DFT results

tetragonal BaYTl<sub>2</sub> (P4/mmm) by r²SCAN → electronic density of states N(E<sub>F</sub>) with SO coupling 0.64 per eV per atom
triclinic C<sub>19</sub>H<sub>14</sub>Cl<sub>2</sub>O<sub>2</sub> (P-1) by r²SCAN+rVV10 → energy separation between the two highest valence bands 0.01 eV
hexagonal WRh<sub>3</sub> (P6<sub>3</sub>/mmc) by PBEsol + SOC → superconducting gap Δ 0.033 meV, λ<sub>L</sub> 52 nm, coherence length in the superconducting state 1700 nm, Sommerfeld constant γ including the electron-phonon factor (1 + λ) 10 mJ/(K² mol of formula units), spin-summed Fermi-level DOS 0.78 per eV per atom, ω<sub>p</sub> 4.4 eV
tetragonal ordered Cd<sub>0.5</sub>Zn<sub>0.5</sub>Se (I-42d), point defect Se<sub>Cd</sub> by r²SCAN+rVV10 with HSE06 band edges → (2+/1+) double donor level above the valence band 0.06 eV, (2+/1+) double donor level below the conduction band 1.84 eV, (1+/0) donor level above the valence band 0.48 eV, (1+/0) donor level below the conduction band 1.42 eV, (0/1-) acceptor level above the valence band 1.65 eV, (0/1-) acceptor level below the conduction band 0.25 eV
monoclinic BaIn<sub>2</sub>O<sub>4</sub> (P2<sub>1</sub>/c), point defect K<sub>Ba</sub>, Wyckoff position 4e at (0.08, 0.24, 0.44) by r²SCAN with HSE06 band edges → 0–0 transition energy for electron capture starting from charge state 0 1.99 eV, relaxation energy for electron capture in charge state 0 0.98 eV, mean phonon energy of the q → q − 1 electron-capture transition with q = 0 39 meV, lower bound on the Huang–Rhys factor S for electron capture in charge state 0 25.1, classical ΔE<sub>b</sub> for nonradiative electron capture at charge 0 0.26 eV, emission peak energy for radiative electron capture in charge state 0 1.01 eV
monoclinic Cu<sub>2</sub>Al<sub>2</sub>SSe<sub>3</sub> (C2) by PBEsol → formation energy per atom -0.66 eV per atom
amorphous Si<sub>0.4</sub>N<sub>0.4</sub>O<sub>0.2</sub>, point defect Cd<sub>Si</sub>, average over sites by r²SCAN (remark: the same calculation in HSE06 failed its lab check in oxides; a learned potential made the glass) → (0/1-) acceptor level above the valence band 0.83 eV, (1-/2-) double acceptor level above the valence band 1.14 eV, (0/2-) transition level above the valence band 0.98 eV
hexagonal Cu<sub>2</sub>SnO<sub>5</sub> (P6<sub>3</sub>/mmc) by r²SCAN+rVV10 → crystal density 6.05 g/cm^3, decomposition energy (negative if stable) 292 meV atom⁻¹, cohesive energy 4.11 eV per atom